Computed values

| Compound | Symmetry | Functional | Result |
|---|---|---|---|
| Ba₄Fe₃O₁₀ | I4/mmm, No. 139 | r2SCAN+U | energy above hull (E_hull) 24 meV/atom; DOS at the Fermi level 0.12 per eV per atom; unrenormalized Sommerfeld coefficient γ_0 4.9 mJ/(mol K²); density 6.34 g/cm3 |
| Ba₃Ni₂NpO₉ | P-3m1, No. 164 | r2SCAN+U | energy above hull (E_hull) 74 meV/atom; DOS at the Fermi level 0.27 per eV per atom; unrenormalized Sommerfeld coefficient γ_0 9.6 mJ/(mol K²); density 7.45 g/cm3; heat of formation with spin-orbit effects included -2.543 eV/atom |